1. Nd2MgTiO6 in P21/c: the Bethe-Salpeter equation (on r2SCAN's bands, from G0W0's gap) (remark: 4f levels left out) calculated first bright exciton energy (based on the G0W0 gap) 4.74 eV
2. TaBi2YBa4O12 in Cm, no. 8: the Bethe-Salpeter equation (on r2SCAN's bands, from G0W0's gap) calculated first bright exciton energy (based on the G0W0 gap) 2.39 eV